* CaNi4Si2 (space group I4/mcm), (101) surface, 12.7 Å film: PET-OMat-S (machine-learned potential) surface energy γ 1.51 J m-2
* TaVPdAu (space group P4mm): r2SCAN magnitude of m_s(V) with SOC 1.54 Bohr magnetons
* dicalcium aluminate (space group Fmmm), holes: r2SCAN + SOC maximum power factor divided by relaxation time at 300 K 8.0 ×10¹⁰ W/(m K² s), maximum power factor divided by relaxation time at 600 K 15 ×10¹⁰ W/(m K² s), maximum power factor divided by relaxation time at 900 K 22 ×10¹⁰ W/(m K² s)
* Ta2Pd3Au4 (space group C2/m): r2SCAN+SOC theoretical band-gap energy 0.00 eV
* Sc4GeAsS2 (space group P2/m): r2SCAN (remark: metallic, and in good metals electrons carry most of the heat) bulk/shear modulus ratio 1.45, longitudinal sound velocity 6.45 km s⁻¹, transverse sound velocity 3.87 km s⁻¹, average sound speed v_avg 4.28 km s⁻¹, T_D 475 K, minimum lattice thermal conductivity κ_min 1.1 W/(m·K)
* Pd2AuSn (space group P4/mmm), Ga at the Sn position, 1 out of 8: HSE03 D(E) averaged from about 0.4 eV below to about 0.4 eV above E_F 0.402 states/eV per atom
* Sc6AsP2Sb3 (space group C2/m): SevenNet-l3i5 (machine-learned potential) volume 22.3 Å³ per atom
* MnNi5Zn4 (space group P4/mmm): r2SCAN reflectance at 450 nm 44 %, reflectance at 550 nm 55 %, reflectance at 633 nm 60 %, reflectance at 650 nm 60 %
* La2Co3IrSi4 (space group P-4m2): r2SCAN ρ × λ (worst axis) 25.4 ×10⁻¹⁶ Ω m²
* Y6MnSn2S14 (space group P3): r2SCAN elastic constant C11 108 GPa, elastic constant C12 41.6 GPa, elastic constant C13 48.2 GPa, elastic constant C33 88.5 GPa, elastic constant C44 34.9 GPa, elastic constant C14 3.0 GPa
* Sc6SeS5 (space group C2/m): r2SCAN volume 18.1 Å³ per atom
* WSi2(001) (I4/mmm)/PdGe(111) (Pnma): r2SCAN+rVV10 work of separation 2.78 J m-2, minimum atom–atom distance between film and substrate 2.29 angstrom, ΔΦ (WSi2 relative to PdGe) 0.0353 eV
* SmZnSn (space group P63/mmc), (0001) surface plane, terminated by a half layer of Sm, with Sn beneath: r2SCAN surface energy γ 1.27 J m-2
* Ba4RhS (space group C2/m): r2SCAN+rVV10 cohesive energy of the solid 3.85 eV/atom, mass per unit volume 4.23 g cm⁻³
* Os(10-11) (P63/mmc)/ScAl3N4(010) (Cm) [wurtzite (11-20)]: r2SCAN+rVV10 minimum atom–atom distance between film and substrate 2.07 angstrom, interface dipole 1.71 eV
* Zr3IrCoNiAl3 (space group P-6): PET-OMat-S (machine-learned potential) minimum optical phonon frequency ω_min at the Γ point (imaginary modes negative) 122.8 cm-1
* ScHfPt4Ge2 (space group Amm2): r2SCAN intraband plasma frequency 3.61 eV, root-mean-square Fermi velocity 5.50 ×10⁵ m/s, bulk resistivity × electron mean free path 21.6 ×10⁻¹⁶ Ω m², minimum plasma energy ħω_p 1.74 eV, Drude plasma energy (maximum over directions) 4.75 eV, resistivity scaling figure of merit ρλ for the best axis 13.4 ×10⁻¹⁶ Ω m²
* CeCuGe2 (space group Cmcm): r2SCAN (remark: One compound that might be among its lowest competing phases, Ce2CuGe6 (structure by analogy, space group Cmce, with 36 atoms in its primitive cell), went uncalculated, so the energy above the hull may be too low) E_above_hull 0.0 meV per atom
* Ca3Th2PuP6 (space group C2/m): r2SCAN+rVV10 largest magnetic moment from the spin density integrated over an atomic sphere 4.25 Bohr magnetons
* cubic cesium sodium iron chloride, at T = 300 K: r2SCAN+U+rVV10 frequency at which the normalised accumulated lattice thermal conductivity for 100 nm crystallites reaches 50% 40 cm-1, frequency at which the normalised accumulated lattice thermal conductivity for 100 nm crystallites reaches 90% 185 cm-1
* ordered CaTe0.8Se0.2 (space group Immm), electrons: HSE06 + SOC Seebeck coefficient α for a doping density of 1e+18/cm³ at 900 K -623 μV K⁻¹, Seebeck coefficient α for a doping density of 1e+19/cm³ at 900 K -425 μV K⁻¹, Seebeck coefficient α for a doping density of 1e+20/cm³ at 900 K -233 μV K⁻¹, Seebeck coefficient α for a doping density of 1e+21/cm³ at 900 K -82 μV K⁻¹
* 2H-BaNiO3 (space group P63/mmc), Cd substituting for Ni, 1 in 6: SOGGA substitution energy 3.08 eV
* w-aluminum nitride, complex formed by C at the N position and Si at the Al position: PBE0 (+2/+1) thermodynamic transition level above the valence band edge 0.42 eV, (+1/0) thermodynamic transition level above the valence band edge 1.31 eV
* RuNi2Cu3 (space group Pm), biaxial ε_∥ = -1%, (010) plane: r2SCAN largest Ni–ligand distance in the first coordination shell 2.555 angstrom, strain perpendicular to the (010) plane 0.761 %